crystal  space group  case  functional  remark  net moment [μB/atom]
monoclinic CuF2  P21/c  -  DFT-r2SCAN  -  0.00
AgCuInF6  C2/c  -  r2SCAN+U  -  0.00
KYCuBr6  C2  -  r2SCAN+U+rVV10  -  0.00
ScCoCuGa  F-43m  -  DFT-r2SCAN  -  0.00
Sc3SiSe2  Immm  -  DFT-r2SCAN  -  0.00
L10 CoNi  P4/mmm  (110) surface, 8.6 Å film  r2SCAN+SOC  -  1.33
KAg2IBr8  P-1  -  r2SCAN+rVV10  -  0.00
Ba4Cu4Co2O4Se3S  Amm2  -  DFT-r2SCAN  doubtful: the cells may be in different spin or electronic states, so their differences needn't come from the stated change  0.31
MnAsO4  P21/c  -  r2SCAN+U  -  0.67
ReRuOs  Ama2  -  DFT-r2SCAN  -  0.00
LaCrAsO6  Cc  -  r2SCAN+U  -  0.00
Cs2KUCl6  Fm-3m  -  r2SCAN+U  -  0.30